Simulation summary

At the r²SCAN0 level, triclinic Sr24Hf5VO36 (P-1, triclinic) shows a calculated density of 5.96 g/cm3 and a decomposition energy (negative if stable) of 70 meV/atom.
At the r2SCAN level, hexagonal Sr4PdCu3 (P-6m2, hexagonal) shows a calculated density of 4.23 g/cm3, a decomposition energy (negative if stable) of 6 meV/atom, a cohesion energy of 3.08 eV/atom and a density of states at the Fermi level of 0.54 per eV per atom.
According to r2SCAN, orthorhombic RbTiCdAs2 (Ibca, orthorhombic) has a calculated density of 4.79 g/cm3, a decomposition energy (negative if stable) of 55 meV/atom, a cohesion energy of 3.14 eV/atom and a density of states at the Fermi level of 0.21 per eV per atom.
At the r2SCAN level, monoclinic Ti2GeWN6 (P21/c, monoclinic) shows a calculated density of 6.20 g/cm3 and a cohesion energy of 5.85 eV/atom.
According to r2SCAN, cubic LaYPd4 (F-43m, cubic) has a calculated density of 9.33 g/cm3, a decomposition energy (negative if stable) of 96 meV/atom, a cohesion energy of 4.87 eV/atom and a density of states at the Fermi level of 0.26 per eV per atom.
At the HSE06 level, tetragonal Ca5Sn3O (I4/mcm, tetragonal) shows a calculated density of 3.71 g/cm3 and a decomposition energy (negative if stable) of 87 meV/atom.
According to r²SCAN+rVV10, CsInO2 (P41212) has a calculated density of 5.53 g/cm3 and a cohesion energy of 4.00 eV/atom.
According to r²SCAN+D3(BJ), VMo3S2Se6 (P3m1) has a calculated density of 6.150 g/cm3, a mean nearest-neighbour distance of 2.474 angstrom, a cell parameter a of 3.271 angstrom, a cell length c of 25.55 angstrom and a ⟨dNN⟩ (V site, 6-fold coordination) of 2.472 angstrom.
At the r2SCAN level, orthorhombic LaAuGe2 (Cmcm, orthorhombic) shows a calculated density of 8.96 g/cm3.
According to r²SCAN+D4, trigonal TiAg2 (P-3m1, trigonal) has a calculated density of 8.57 g/cm3, a decomposition energy (negative if stable) of 150 meV/atom and a density of states at the Fermi level of 0.74 per eV per atom.
According to r²SCAN+rVV10, melt-quenched amorphous GeAsTe (atomic ratio Ge:As:Te = 7:6:87) (remark: a learned potential made the glass) has a mass density (ρ) of 5.609 g/cm3, an E-modulus of 18.944 GPa, an average atomic coordination of 2.377, an average bond length of 2.767 angstrom and a formation energy relative to the pure elements of 0.108 eV/atom.
At the r²SCAN+rVV10 level, MgIn4 (P-3m1) shows a calculated density of 6.52 g/cm3, a decomposition energy (negative if stable) of 38 meV/atom, a cohesion energy of 2.51 eV/atom and a density of states at the Fermi level of 0.40 per eV per atom.
At the r2SCAN level, triclinic MnHf3Ti7WO24 (P1, triclinic) shows a calculated density of 5.94 g/cm3, a decomposition energy (negative if stable) of 53 meV/atom and a cohesion energy of 6.87 eV/atom.
At the r2SCAN level, tetragonal NaMn7Ir6As (P4/nmm, tetragonal) shows a calculated density of 12.35 g/cm3, a decomposition energy (negative if stable) of 20 meV/atom, a cohesion energy of 5.11 eV/atom and a density of states at the Fermi level of 0.44 per eV per atom.
At the rVV10 level, PtSnO (P3m1) shows a calculated density of 10.73 g/cm3, a mean nearest-neighbour distance of 2.356 angstrom, a cell parameter a of 3.306 angstrom, a cell length c of 5.392 angstrom and a ⟨dNN⟩ (Pt site, 3-fold coordination) of 2.667 angstrom.
According to r2SCAN, hexagonal Ti4ZnSiC2 (P-6m2, hexagonal) has a calculated density of 4.832 g/cm3, a mean nearest-neighbour distance of 2.271 angstrom, a cell parameter a of 3.048 angstrom, a cell length c of 13.20 angstrom and a ⟨dNN⟩ (Zn site, 12-fold coordination) of 2.949 angstrom.
At the r2SCAN level, hexagonal Ba4SrGaAl5 (P-6m2, hexagonal) shows a calculated density of 4.05 g/cm3.
As measured, Hf2S (P63/mmc) has a density of 11 g/cm³ (x-ray). According to r2SCAN, hexagonal Hf2S (P63/mmc, hexagonal) has a calculated density of 11.11 g/cm3, a decomposition energy (negative if stable) of -44 meV/atom, a cohesion energy of 6.40 eV/atom and a density of states at the Fermi level of 0.37 per eV per atom.
At the r²SCAN+U level, orthorhombic NaGdTiO4 (Pbcm, orthorhombic) shows a calculated density of 5.47 g/cm3 and a decomposition energy (negative if stable) of 15 meV/atom.
At the r2SCAN level, monoclinic Mg2Ga2O3 (Cm, monoclinic) shows a calculated density of 4.23 g/cm3, a decomposition energy (negative if stable) of 267 meV/atom, a cohesion energy of 4.46 eV/atom and a density of states at the Fermi level of 0.05 per eV per atom.
According to r2SCAN, tetragonal Na4Au2O (I4/mmm, tetragonal) has a calculated density of 6.90 g/cm3, a decomposition energy (negative if stable) of 105 meV/atom, a cohesion energy of 2.68 eV/atom and a density of states at the Fermi level of 0.12 per eV per atom.
At the r2SCAN level, hexagonal Ca2SeS (P-6m2, hexagonal) shows a calculated density of 3.19 g/cm3, a decomposition energy (negative if stable) of 95 meV/atom and a cohesion energy of 4.71 eV/atom.
At the r²SCAN+rVV10 level, orthorhombic BaLaCuSeS2 (Cmcm, orthorhombic) (remark: elastically unstable) shows a calculated density of 5.10 g/cm3.
At the r2SCAN level, cubic Ti3Pb (Pm-3n, cubic) (remark: doubtful: the cells may be in different spin or electronic states, so their differences needn't come from the stated change) shows a calculated density of 7.738 g/cm3, a mean nearest-neighbour distance of 2.738 angstrom, a cell parameter a of 5.320 angstrom and a mean Pb–neighbor distance (12 nearest neighbors) of 2.974 angstrom.